Simulation summary

At the r2SCAN+rVV10 level, CaCuScTe3 [Pnma, #62] shows a cell volume per atom of 26 Å³ per atom.
According to r2SCAN + SOC, holes in β-PrZnPO [R-3m] has a thermoelectric power (TEP) at 900 K with doping of 1e+18 per cubic centimetre of 640 uV/K, a thermoelectric power (TEP) at 900 K with doping of 1e+19 per cubic centimetre of 443 uV/K, a thermoelectric power (TEP) at 900 K with doping of 1e+20 per cubic centimetre of 247 uV/K and a thermoelectric power (TEP) at 900 K with doping of 1e+21 per cubic centimetre of 65 uV/K.
At the HSE06 hybrid DFT level, vacancy-ordered double perovskite Br6Cs2Ru shows a calculated VBM–CBM gap of 1.6 eV.
At the r2SCAN+U level, LiMgCr3VO8 [R3m] shows a ρ of 4.26 g/cc and a formation energy ΔE_cp relative to the most competing phases of 17 meV atom⁻¹.
At the r2SCAN+rVV10 level, AgBa4Ga [P4/mmm, #123] shows a 5p orbital population per Ba atom (occupied states) of 6.0, a normalized first moment of the occupied Ba 5p projected density of states about E_F of -14.34 eV, a 4d orbital population per Ag atom (occupied states) of 9.9, a normalized first moment of the occupied Ag 4d projected density of states about E_F of -4.79 eV, a 4s orbital population per Ga atom (occupied states) of 1.7 and a normalized first moment of the occupied Ga 4s projected density of states about E_F of -5.59 eV.
At the r2SCAN meta-GGA level, Na2In2RhO6 [C2/m] shows a saturation magnetisation μ_0M_s of 0.081 T and a spin polarization P at the Fermi energy of -100 %.
At the r2SCAN meta-GGA level, GdKNaO5Ta [P4/nmm, #129] shows a rigidity modulus of 42.6 GPa, a Young's modulus of 110 GPa, a Poisson's ratio of 0.29, a ρ of 6.05 g/cc, a bulk modulus of elasticity of 84.7 GPa and an elastic anisotropy (universal index) of 0.78.
According to PET-OMAD-S (machine-learned potential), MgPbHg2S4 [I-42m] has a K_0 of 52 GPa.
According to r2SCAN meta-GGA, In2MgRh4Sc [P4/mmm, #123] has a Rh quadrupolar asymmetry parameter η_Q of 0.43.
According to r2SCAN meta-GGA, BRh2SrZn2 [P4/mmm, #123] has a width of the hyperbolic region of 0.00 eV and an average interband ε₂ between 800 and 2500 nm of 18.
According to r2SCAN meta-GGA, AgBaGeLiS4 [I-4, #82] has an electric field gradient V_zz at Ba of -1.65 ×10²¹ V/m², a Ba quadrupolar asymmetry parameter η_Q of 0.00, a size of the Ba NMR quadrupolar coupling C_Q of 9.44 MHz, a position of the highest-frequency peak in the barium NQR spectrum of 4.72 MHz, an electric field gradient V_zz at Ge of 0.43 ×10²¹ V/m² and a Ge quadrupolar asymmetry parameter η_Q of 0.00.
According to r2SCAN meta-GGA, Ca2Ga2O5 [Ima2, #46] has a density of states effective mass for electrons of 0.33 m_0, a N_c at room temperature of 4.9e+18 cm^-3, a gap to the next-higher conduction band of 2.41 eV, a hole mass of 1.1 m_0, a hole density-of-states effective mass of 3.4 m_0 and an effective density of states at the valence band edge at room temperature of 1.6e+20 cm^-3.